Br₂CuNa (R3̄m, #166)
functional: DFT-PBE
conventional cell volume (hexagonal axes): 407.0 Å³
number of formula units Z: 3

half-Heusler BiNiSc (F4̄3m, #216)
functional: DFT-r2SCAN
unit cell volume (Z = 4): 239.4 Å³

AlBi₂Ga₃P₂ (Amm2, #38)
functional: LAK
unit cell volume: 431.5 Å³
number of formula units Z: 2
volume per atom: 26.97 Å³

AlCLaO (P6₃mc, #186)
functional: DFT-r2SCAN
conventional cell volume: 123.6 Å³
number of atoms in the cell: 8

CsNaZnO2 (C2/c)
functional: DFT-HSE06
unit cell volume: 334.3 Å³
number of atoms in the cell: 20

Cd₅HgS₃Se₃ (Pm, #6)
functional: Stillinger-Weber (force field)
cell volume (Z = 1): 315.3 Å³

CrB-type scandium monosilicide
functional: DFT-PBEsol
unit cell volume: 140.9 Å³
number of formula units Z: 4
volume per atom: 17.61 Å³

InNbO4 (Pnc2)
functional: DFT-PBEsol
unit cell volume (12 atoms): 145.1 Å³

WSi₂ (tungsten disilicide) (Fm3̄m, #225)
functional: WC
conventional cell volume: 201.4 Å³
number of atoms in the cell: 12
volume per atom: 16.78 Å³

Ca₂Ge₇Rh₁₂ (P6̄, #174)
functional: DFT-r2SCAN
cell volume V: 327.6 Å³
number of atoms in the cell: 21

pyrochlore lanthanum zirconate
functional: DFT-PBE
unit-cell volume: 1282 Å³
number of atoms in the cell: 88
volume per atom: 14.56 Å³

Sc3RhGaAl2Sn2 (Amm2)
functional: SevenNet-0 (machine-learned potential)
cell volume V: 356.8 Å³
number of atoms in the cell: 18

CsNaPo (P4/nmm, #129)
functional: PET-MAD-S 1.6 (machine-learned potential)
cell volume (6 atoms): 255.2 Å³

Pd₇Sb₁₆Sm₈Zn (I4̄m2, #119)
functional: DFT-r2SCAN
cell volume V (Z = 2): 1548 Å³

BaPrCuS3 (Pnma)
functional: r2SCAN+rVV10
volume of the unit cell (Z = 4): 585.6 Å³

rock-salt lead selenide (Fm3̄m, #225)
functional: DFT (LDA)
unit cell volume: 219.6 Å³
number of atoms in the cell: 8